At the DFT-PBEsol level, monoclinic Al2InB2As5 (Cm) shows a conventional cell volume (20 atoms) of 391.2 Å³.
According to DFT-r2SCAN, Ta3Ni2Si (Fd-3m) has a conventional cell volume of 1374 Å³ and a number of formula units Z of 16.
According to DFT-r2SCAN, hexagonal Co2Al5 (P63/mmc) has a conventional cell volume of 377.4 Å³ and a number of atoms in the cell of 28.
According to PET-MAD-S 1.6 (machine-learned potential), tetragonal CaYPt2 (P4/mmm) has a conventional cell volume of 84.98 Å³ and a number of formula units Z of 1.